Calculated properties

Q: What does DFT (PBEsol) give for CmCl3(10-10) surface (P63/m) (6.4 Å thick)?
A: The calculated band gap Eg is 2.53 eV.

Q: What does DFT (r2SCAN) give for Al3GaS6 (aluminum gallium sulfide) (P1)?
A: The calculated band gap Eg is 2.90 eV.

Task: estimate the hybrid DFT (HSE06) result for Ga4In3P5As2 (R3m).
Answer: calculated band gap Eg 1.01 eV

Task: estimate the hybrid DFT (HSE06) result for CoFe(PO4)2 (P21/m).
Answer: calculated band gap Eg 2.83 eV

Task: estimate the HSEsol result for hexagonal Ga2S3 ((11-20) in-plane biaxial strain of +2%, no out-of-plane cell relaxation).
Answer: calculated band gap Eg 2.73 eV
In the lab, unstrained Ga2S3 (Cc) shows a band gap of 3.2 eV.

Task: estimate the hybrid DFT (HSE06) result for Cs3P2 (cesium phosphide) (C2/c).
Answer: calculated band gap Eg 0.27 eV

Task: estimate the hybrid DFT (HSE06) result for HfNi4 (I4/m) (on the lattice of TaNi4).
Answer: calculated band gap Eg 0.00 eV

Task: estimate the vdW-DF3-opt2 result for intermetallic Ta8Nb3 (C2/m) (at 4.5 GPa).
Answer: calculated band gap Eg 0.00 eV

Q: What does r²SCAN+rVV10 give for Fr2NpO3 (francium neptunium oxide) (Cmc21)?
A: The calculated band gap Eg is 0.81 eV.

Q: What does hybrid DFT (HSE06) give for TaCo3S4 (tantalum cobalt sulfide) (P-43m) (with the lattice vectors of VCo3S4)?
A: The calculated band gap Eg is 0.00 eV.

Task: estimate the hybrid DFT (HSE06) result for CdHgZnTe3 (cadmium mercury zinc telluride) (Pmm2).
Answer: calculated band gap Eg 1.07 eV

Q: What does hybrid DFT (HSE06) give for CaIrO4 (calcium iridium oxide) (Pc)?
A: The calculated band gap Eg is 1.02 eV.

Q: What does hybrid DFT (HSE06) give for a thin (001)-oriented layer of Ti4CSb2 (film thickness ~14 Å, plane indexed on the ordered lattice)?
A: The calculated band gap Eg is 0.00 eV.

Q: What does r²SCAN+rVV10 give for Ge2TeSe (P4/mmm) (-1% uniaxial strain parallel to [110])?
A: The calculated band gap Eg is 0.00 eV.

Q: What does G0W0 with spin-orbit coupling give for Zr3SnO8 (zirconium tin oxide) (Pc)?
A: The calculated band gap Eg is 5.47 eV.

Q: What does hybrid DFT (HSE06) give for GaSi23 (gallium silicide) (Pm-3n)?
A: The calculated band gap Eg is 0.00 eV.

Q: What does hybrid DFT (HSE06) give for Na3Y2NpSe6 (sodium yttrium neptunium selenide) (C2/m)?
A: The calculated band gap Eg is 2.03 eV.

Q: What does hybrid DFT (HSE06) give for AgScSnTe3 (P21/m)?
A: The calculated band gap Eg is 0.98 eV.

Q: What does hybrid DFT (HSE06) give for CuGa5O8 (copper gallium oxide) (F-43m)?
A: The calculated band gap Eg is 0.34 eV.

Task: estimate the DFT (r2SCAN) result for intermetallic IrCu2Zn (I-4m2).
Answer: calculated band gap Eg 0.00 eV

Q: What does HSEsol give for YNi2Al (P63/mmc) (on the lattice of ScNi2Al)?
A: The calculated band gap Eg is 0.00 eV.

Q: What does r²SCAN+rVV10 give for C30H48O2 (P-1)?
A: The calculated band gap Eg is 3.15 eV.

Q: What does DFT (PBEsol) give for CsCdH3 (cesium cadmium hydride) (Pm-3m)?
A: The calculated band gap Eg is 0.00 eV.

Task: estimate the hybrid DFT (HSE06) result for Ag2MgGeS4 (Pc).
Answer: calculated band gap Eg 2.57 eV